Simulation summary

At the r2SCAN meta-GGA level, YHfPt$_4$Ga$_2$ (space group P$\bar{6}$m2) shows an Y 4d electron count per atom (filled states) of 2.0, an E$_F$-referenced center of mass of the occupied Y 4d partial DOS of -2.83 eV, a Hf 5d electron count per atom (filled states) of 2.8, an E$_F$-referenced center of mass of the occupied Hf 5d partial DOS of -3.14 eV, a Pt 5d electron count per atom (filled states) of 8.9 and an E$_F$-referenced center of mass of the occupied Pt 5d partial DOS of -3.71 eV.

At the r2SCAN+rVV10 level, CdSe (space group I4/m) shows a Cd 4d electron count per atom (filled states) of 10, a cadmium 4d band centre (filled states only, valence band top at zero) of -7.93 eV, a Se 4p electron count per atom (filled states) of 5.2 and a selenium 4p band centre (filled states only, valence band top at zero) of -1.92 eV.

At the r2SCAN meta-GGA level, Sr2ScO4 (space group I4/mmm) shows a magnetic moment per atom of 0.14 Bohr magnetons per atom.

At the r2SCAN meta-GGA level, Gd$_2$MgHfO$_6$ (space group P2$_1$/c) shows a formation energy from the elements of -3.60 eV/atom.